Sr$_{3}$InBi$_{3}$ intermetallic (Pnma, No. 62) | r2SCAN+rVV10 | C44 19.9 GPa | C55 21.3 GPa | C66 21.2 GPa
magnesium cadmium telluride MgCd$_{2}$Te$_{3}$ (Cc, No. 9), Ni at the Mg position (Ni$_{Mg}$) | r2SCAN+rVV10 with HSE06 band edges | E(0/1+) - E$_{VBM}$ 0.18 eV | donor ionization energy (0/1+) 1.97 eV | acceptor ionization energy (1−/0) 1.46 eV | E$_{CBM}$ - E(1−/0) 0.69 eV
aluminum vanadium oxide AlVO$_{4}$ (C2/m, No. 12), native vanadium interstitial | DD-RSH-CAM (remark: further charges may be stable) | E(3+/4+) - E$_{VBM}$ 0.79 eV | E$_{CBM}$ - E(3+/4+) 4.27 eV | E(1+/3+) - E$_{VBM}$ 1.76 eV | E$_{CBM}$ - E(1+/3+) 3.31 eV
Cs$_{7}$Np$_{3}$O$_{6}$Cl$_{12}$ (I$\bar{4}$3d, No. 220) | r2SCAN+rVV10 | net magnetic moment μ 0.1 μ_B/atom
Sc$_{2}$CoNiGa intermetallic (Imm2, No. 44) | r²SCAN | compression modulus 116 GPa
MgYRh$_{2}$Sn$_{2}$ intermetallic (P$\bar{3}$m1, No. 164) | r²SCAN | elastic stiffness c33 123.2 GPa | elastic stiffness c44 47.83 GPa | Voigt-Reuss-Hill Poisson ratio ν$_{VRH}$ 0.304 | speed of sound (longitudinal, polycrystalline) 4.515 km/s | transverse elastic wave velocity in the polycrystal 2.398 km/s | elastic Debye temperature θ$_{D}$ 293.6 K
manganese indium fluoride MnInF$_{3}$ (P$\bar{1}$, No. 2) | r2SCAN+U+rVV10 | compression modulus 37 GPa
FeNi$_{9}$Ga$_{2}$ intermetallic (P4/mmm, No. 123) | r²SCAN | compression modulus 205 GPa
β-NaFeO2-type MgSiN$_{2}$, -0.8% biaxial strain in the (001) plane | PET-OMAD-S (machine-learned potential) | E$_{strain}$ 1.648 meV/atom | average of the two in-plane principal stresses (tension taken as positive) -3.157 GPa
potassium lanthanum actinium selenide K$_{3}$La$_{2}$AcSe$_{6}$ (C2/m, No. 12) | HSE | calculated direct band gap 3.29 eV | calculated band gap with SOC 2.93 eV | calculated lowest direct energy gap with spin–orbit effects 3.23 eV
Cu$_{9}$V$_{4}$O$_{18}$Cl$_{2}$ (P$\bar{1}$, No. 2) | r²SCAN | electron density-of-states effective mass 4.6 m_0 | effective density of states at the conduction band edge at 300 K 2.4e+20 per cm³ | energy difference from the first conduction band to the next with the same spin 0.16 eV | ΔE from CBM to opposite-spin CBM 0.08 eV | effective mass of a hole (m*$_{h}$) 6.2 m_0 | hole DOS effective mass 5.0 m_0
P4/nmm LaSF(101) on P-3m1 La2O2S(01-11), fit 2 | r2SCAN+rVV10 | work per unit area to separate the interface into two free surfaces 1.09 J/m^2 | minimum interfacial distance 2.40 Å | interface dipole potential 1.11 eV
Y$_{3}$Ir$_{2}$ intermetallic (P$\bar{3}$m1, No. 164) | r²SCAN | plasma energy 4.12 eV | RMS Fermi velocity 5.25 ×10⁵ m/s | figure of merit ρ$_{0λ}$ 16.2 ×10⁻¹⁶ Ω m² | minimum plasma frequency 3.63 eV | ħω_p (max) 4.96 eV | product of bulk resistivity and mean free path (ρ$_{0λ}$) along the optimal axis 11.3 ×10⁻¹⁶ Ω m²
calcium yttrium indium oxide CaY$_{2}$InO (P4/mmm, No. 123) | r²SCAN | 4d-projected electron count per Y site in the occupied bands 2.0 | occupied Y 4d band center relative to the Fermi level -2.39 eV | 5s-projected electron count per In site in the occupied bands 1.2 | occupied In 5s band center relative to the Fermi level -6.06 eV | 5p-projected electron count per In site in the occupied bands 2.9 | occupied In 5p band center relative to the Fermi level -1.97 eV
D03 Ta3W (Fm-3m), at 300 K | r²SCAN (remark: metallic, and in good metals electrons carry most of the heat; the lattice part leaves out scattering by electrons, so may be too high) | electronic thermal conductivity from the Wiedemann–Franz law at 300 K 71 W/m-K | phonon thermal conductivity 64 W/m-K | isotopically pure κ$_{ph}$ 68 W/m-K | phonon thermal conductivity for a grain size of 100 nm 33 W/m-K | thermal diffusivity α (lattice only) 28 mm²/s | isochoric heat capacity Cv 2.30 MJ/(m³ K) | heat-capacity-weighted anharmonic linewidth (% of frequency) 0.16
glassy Si$_{32.5}$Ca$_{3.2}$O$_{56.6}$N$_{7.7}$ | r2SCAN+rVV10 (remark: a learned potential made the glass; the cells have voids) | specific heat capacity in the harmonic approximation at 100 K 0.253 kJ/(kg K) | specific heat capacity in the harmonic approximation at 150 K 0.403 kJ/(kg K) | specific heat capacity in the harmonic approximation at 200 K 0.529 kJ/(kg K) | specific heat capacity in the harmonic approximation at 250 K 0.636 kJ/(kg K) | specific heat capacity in the harmonic approximation at 300 K 0.726 kJ/(kg K) | specific heat capacity in the harmonic approximation at 400 K 0.862 kJ/(kg K)
indium aluminum nitride In$_{2}$AlN$_{3}$ (Cmc2$_{1}$, No. 36), neutral N vacancy (V$_{N}$), site 8b at 0.15 0.18 0.6, N-rich | r²SCAN | unrelaxed E$_{form}$ 2.22 eV
ordered AlP$_{0.6}$As$_{0.4}$ (R3m, No. 160), +2.4% biaxial strain in the (0001) plane, other dimensions held | HSE | calculated direct gap E$_{g}$,dir 2.846 eV
Ag$_{2}$ZnGeTe$_{4}$ (I$\bar{4}$, No. 82) | HSE06+SOC | undoped electrical conductivity over relaxation time at 600 K 0.0026 ×10¹⁸ per Ω m s | undoped electrical conductivity over relaxation time at 900 K 0.057 ×10¹⁸ per Ω m s
Zr4Pd2N (Fd-3m) | r²SCAN | λ$_{e}$-ph 0.55 | relative contribution of the three lowest phonon branches to λ 19 % | superconducting critical temperature T$_{c}$ 1.2 K | anisotropic superconducting transition temperature 1.2 K | critical temperature T$_{c}$ estimated with McMillan's equation 1.4 K | superconducting transition temperature from the Allen–Dynes formula 1.4 K
SrZrAs$_{2}$O$_{8}$ (C2/m, No. 12) | r²SCAN | lowest zone-centre optic mode frequency (negative when imaginary) -41.16 1/cm | ε$_{∞}$ (isotropic average) 3.118 | directionally averaged long-wavelength refractive index 1.766
ordered Hf$_{0.5}$Ti$_{0.5}$Pt$_{3}$ (P4/mmm, No. 123) | r²SCAN | compression modulus 255 GPa
TlYCdCl6 (P-31c) | HSE | calculated direct band gap 4.67 eV | calculated band gap with SOC 4.61 eV | calculated lowest direct energy gap with spin–orbit effects 4.61 eV
CsRbGeBr$_{4}$ (I4mm, No. 107), +1% biaxial strain in the (110) plane | r2SCAN+D3(BJ)-ATM | V/N 38 A^3/atom